According to PBEsol, Cu4S3 (P63/m) has a conventional cell volume (Z = 2) of 260.5 Å³. According to r2SCAN, SnZn2Zr (P4/mmm) has a conventional cell volume (4 atoms) of 72.52 Å³. According to HSE06, GaCoLuO4 (Cm) has a conventional cell volume (14 atoms) of 168.4 Å³. According to MS2, ReCl3 (R-3m) (remark: it relaxed far from the starting structure) has a conventional cell volume (hexagonal axes) of 2064 Å³ and a number of formula units Z of 18. At the r2SCAN level, Pd4HfLu3 (Cm) shows a conventional cell volume (Z = 2) of 322.1 Å³. At the vdW-DF-cx level, MoBaPO6 (P312) shows a conventional cell volume (Z = 1) of 123.6 Å³. According to r2SCAN+rVV10, Y3SiN2 (P63/mmc) has a conventional cell volume of 208.4 Å³ and a number of formula units Z of 2. According to SevenNet-l3i5 (machine-learned potential), Rb2Sn2AsBi (P3m1) has a conventional cell volume (Z = 1) of 231.7 Å³. At the PBEsol level, CrTi3HfN4 (Cm) shows a conventional cell volume (18 atoms) of 186.3 Å³. At the r2SCAN+D4 level, MoZnTeO6 (P21212) shows a conventional cell volume (18 atoms) of 233.5 Å³. At the PBE level, Rb2PbGeBr6 (Pc) shows a conventional cell volume of 774.6 Å³, a number of formula units Z of 2 and a volume per atom of 38.73 Å³. According to r2SCAN, PtY2Ge (Amm2) has a conventional cell volume of 181.3 Å³ and a number of atoms in the cell of 8. At the PET-OMat-S (machine-learned potential) level, B2 ScAg shows a conventional cell volume (Z = 1) of 40.61 Å³. At the BLYP level, NiFeB2 (Pmn21) shows a conventional cell volume (Z = 2) of 66.34 Å³. According to PET-OMat-S (machine-learned potential), W3NbTa2 (Pm) has a conventional cell volume of 102.6 Å³, a number of formula units Z of 1 and a volume per atom of 17.10 Å³. At the PBEsol level, cesium lead bromide (R-3c) shows a conventional cell volume (hexagonal axes, 30 atoms) of 1181 Å³.